DFT results

When Ca5MgSe6 (space group #8) is calculated with r2SCAN, the average bond length from Mg to its 4 closest atoms is 2.612 Å and the average bond length from Ca to its 4 closest atoms is 2.835 Å.